Calculated properties

- B2 TiAu: DFT (PBE) cell volume (2 atoms) 35.14 Å³, volume per atom 17.57 Å³
- MgSi2B12 (Imma): r2SCAN meta-GGA unit-cell volume (60 atoms) 561.0 Å³, volume per atom 9.350 Å³
- AlB2-type niobium diboride (P6/mmm): r²SCAN+rVV10 unit cell volume 27.59 Å³, number of atoms in the cell 3
- hexagonal ScCdGa (P-6m2): DFT-LDA volume of the unit cell 55.08 Å³, number of formula units Z 1
- cubic aluminum phosphide: GFN1-xTB (tight binding) unit-cell volume (8 atoms) 172.0 Å³
- CaPtSi (P4/nmm): MACE-MPA-0 (machine-learned potential) unit cell volume 124.1 Å³, number of formula units Z 2
- orthorhombic Ra2SrS3 (Immm): r2SCAN meta-GGA unit-cell volume 400.6 Å³, number of formula units Z 2
- orthorhombic SrNi2Ga2 (Fddd): HISS conventional cell volume (40 atoms) 744.6 Å³, volume per atom 18.61 Å³
- rock-salt TiC (Fm-3m): DFT (PBEsol) unit cell volume (8 atoms) 79.39 Å³
- orthorhombic TiRh6Be5 (Cmmm): r2SCAN meta-GGA unit cell volume 270.7 Å³, number of formula units Z 2
- ScAsS4 (I-4): r2SCAN meta-GGA volume of the unit cell 312.6 Å³, number of formula units Z 2
- tetragonal WPt4Al3 (P4/mmm): HSE06 hybrid DFT unit cell volume 115.8 Å³, number of formula units Z 1
- orthorhombic yttrium nickelate perovskite: PBE+U volume of the conventional unit cell (Z = 4) 219.0 Å³
- AlB2-type manganese diboride: HSE06+D3 unit cell volume (Z = 1) 23.97 Å³
- tetragonal Au2CuAl (I-4m2): DFT (PBEsol) unit cell volume 119.2 Å³, number of atoms in the cell 8, volume per atom 14.90 Å³
- InGa2AlP4 (I-4): DFT (PBEsol) volume of the conventional unit cell 342.3 Å³, number of formula units Z 2, volume per atom 21.40 Å³